DFT results

Sc<sub>3</sub>Ni<sub>3</sub>Ga (Cmcm, #63) was studied in DFT-r2SCAN, where its DOS at E<sub>F</sub> equals 0.64 per eV per atom.

Within r2SCAN+rVV10, InGaBi<sub>2</sub> (C2/m, #12) (remark: metallic, and in good metals electrons carry most of the heat) is found to have a Pugh's ductility index (B/G) of 2.17, a speed of longitudinal sound waves of 2.81 km s⁻¹, a shear wave velocity of 1.50 km s⁻¹, an average sound velocity of 1.68 km s⁻¹, a Θ<sub>D</sub> of 165 K and a minimum lattice thermal conductivity of 0.35 W/(m·K).

A 2D form of ZrSnSe<sub>4</sub> (Pmn2<sub>1</sub>, #31) (1 layer) was studied in optB88-vdW, where its cleaving energy equals 0.36 J/m2.

Within DFT-r2SCAN, Ba<sub>4</sub>Ru<sub>3</sub>TaO<sub>12</sub> (R-3m, #166) is found to have a V<sub>zz</sub> at the Ta nucleus of 5.66 ×10²¹ V/m², a (V<sub>xx</sub> − V<sub>yy</sub>)/V<sub>zz</sub> at the Ta site of 0.29, an abs(C<sub>Q</sub>) for Ta of 434 MHz and a highest Ta NQR frequency of 92.1 MHz.

Within DFT-r2SCAN, La<sub>4</sub>Zn<sub>3</sub>Si<sub>5</sub> (P-6m2, #187) is found to have an interband part of Im ε(ω) at a photon energy of 0.5 eV of 49, an interband part of Im ε(ω) at a photon energy of 0.75 eV of 31, an interband part of Im ε(ω) at a photon energy of 1 eV of 20, an interband part of Im ε(ω) at a photon energy of 1.25 eV of 23, an interband part of Im ε(ω) at a photon energy of 1.5 eV of 20 and an interband part of Im ε(ω) at a photon energy of 2 eV of 19.

Within DFT-r2SCAN, NaYP2O7 (P21) (remark: signs depend on the cell's orientation) is found to have an electronic contribution to the Pockels coefficient r<sub>22</sub> of 0.56 pm/V, an electronic contribution to the Pockels coefficient r<sub>32</sub> of -0.30 pm/V, an electronic contribution to the Pockels coefficient r<sub>12</sub> of -0.28 pm/V, an electronic contribution to the Pockels coefficient r<sub>61</sub> of -0.29 pm/V, an electronic contribution to the Pockels coefficient r<sub>43</sub> of -0.30 pm/V and an electronic contribution to the Pockels coefficient r<sub>41</sub> of -0.06 pm/V.

Within DFT-r2SCAN, Nd<sub>2</sub>CoGe<sub>2</sub> (C2/m, #12) (remark: metallic, and in good metals electrons carry most of the heat) is found to have a Pugh's ductility index (B/G) of 1.46, a speed of longitudinal sound waves of 4.24 km s⁻¹, a shear wave velocity of 2.54 km s⁻¹, an average sound velocity of 2.81 km s⁻¹, a Θ<sub>D</sub> of 299 K and a minimum lattice thermal conductivity of 0.66 W/(m·K).

As measured, Co (hcp, P63/mmc) has a saturation magnetisation of 1.82 T (298 K). Co (P6/mmm) was studied in r2SCAN with spin–orbit coupling, where its spin magnetization equals 1.91 T.

Within DFT-r2SCAN, Sc<sub>4</sub>C<sub>2</sub>BiP (P-6m2, #187) is found to have an absorption cross section per unit volume of a small sphere in water from 400 to 700 nm of 17 μm²/μm³ and an absorption cross section per unit volume of a small sphere in water from 700 to 1350 nm of 8.0 μm²/μm³.

Ag<sub>2</sub>TiSiO<sub>5</sub> (P4/nmm, #129) was studied in DFT-r2SCAN, where its ω<sub>max</sub> equals 1009 1/cm, its frequency of the uppermost LO branch as q → 0 equals 1009 1/cm, its mean phonon frequency equals 366 1/cm, its Debye temperature from the mean lattice vibrational frequency equals 703 K, its maximum phonon gap equals 189 1/cm and its E<sub>ZPE</sub> equals 68.1 meV atom⁻¹.

CrPd<sub>6</sub>Zn<sub>5</sub> (Cmmm, #65) was studied in DFT-r2SCAN, where its largest on-site spin moment (sphere-integrated) equals 3.53 μB.

The (20-1) surface of KCr3Ir2S8 (C2/m) was studied in DFT-r2SCAN, where its surface energy γ equals 0.50 J/m2.

C18H32Cl2N2O4 (P-1) was studied in r2SCAN+rVV10, where its V<sub>zz</sub> at the N nucleus equals -3.37 ×10²¹ V/m², its (V<sub>xx</sub> − V<sub>yy</sub>)/V<sub>zz</sub> at the N site equals 0.05, its abs(C<sub>Q</sub>) for N equals 1.67 MHz, its highest N NQR frequency equals 1.27 MHz, its V<sub>zz</sub> at the Cl nucleus equals 34.8 ×10²¹ V/m² and its (V<sub>xx</sub> − V<sub>yy</sub>)/V<sub>zz</sub> at the Cl site equals 0.13.

Within r2SCAN with HSE06 band edges, the Va<sub>Na</sub> defect in NaVO<sub>2</sub>F<sub>2</sub> (P2<sub>1</sub>, #4) is found to have a full width at half maximum of the emission band at 300 K for electron capture at charge 0 of 0.82 eV.

Within DFT-r2SCAN, the MoNi<sub>3</sub>/InAlP<sub>2</sub>(110) metal-semiconductor junction is found to have an interfacial energy γ of 0.72 J/m2.

Within r2SCAN with spin–orbit coupling, holes in SrMg5Sb4 (P-3m1) (remark: The undoped crystal's own electrons and holes change the coefficient by 10 μV/K or more up to 10¹⁸ per cm³ at 600 K and up to 10¹⁹ at 900 K, and the second set's often at heavier doping and lower temperature too. Those values hang on the gap, and on giving electrons and holes the same relaxation time. r2SCAN usually makes a gap too narrow. HSE06 gives these bands a gap of 0.71 eV) is found to have a (PF/τ)_max (300 K) of 2.9 ×10¹⁰ W/(m K² s).

RhNiCuIn (F-43m, #216) was studied in DFT-PBEsol, where its incompressibility equals 178 GPa.

Within DFT-HSE06, the I<sub>Se</sub> defect in MgZn<sub>3</sub>SeTe<sub>3</sub> (R3m, #160) (1 in 4) is found to have a theoretical maximum gap around the Fermi energy of 2.027 eV and a theoretical HOMO-LUMO energy gap ΔE<sub>HL</sub> of 0.000 eV.

Within DFT-HSE06, the (100) surface of Cs2KFeF6 (Fm-3m) (ending in half a plane of Cs over F, from the bulk band edges) is found to have a VBM depth below vacuum of 6.73 eV.

The Al<sub>Si</sub>-Y<sub>Hf</sub> complex in hafnon (HfSiO<sub>4</sub>) was studied in DFT-r2SCAN, where its E(d = 4.65 Å) − E(nearest pair) for q = -2 (lowest found) equals -0.26 eV.

Zn<sub>2</sub>TeF<sub>8</sub> (C2/m, #12) was studied in DFT-HSE06, where its theoretical band-gap energy equals 3.88 eV.

The Mn<sub>Pd</sub> defect in atokite (Pd<sub>3</sub>Sn) (1 in 24) was studied in DFT-PBEsol (remark: doubtful), where its substitution energy E<sub>sub</sub> equals 0.60 eV.

The Li<sub>Te</sub> defect in LiVO<sub>2</sub>(TeO<sub>3</sub>) (P2<sub>1</sub>2<sub>1</sub>2<sub>1</sub>, #19) was studied in DFT-HSE06, where its (-/+) thermodynamic transition level above the valence band edge equals 1.68 eV, its (-/+) thermodynamic transition level below the conduction band edge equals 2.34 eV, its (3-/-) thermodynamic transition level above the valence band edge equals 2.10 eV and its (3-/-) thermodynamic transition level below the conduction band edge equals 1.92 eV.

KCaGeBr5 (C2/c) was studied in r2SCAN+rVV10, where its hole effective mass at 13° from the normal to the bc plane equals 0.48 m_0, its effective mass of holes at 13° to the c-axis equals 3.7 m_0 and its b-axis hole effective mass equals 8.1 m_0.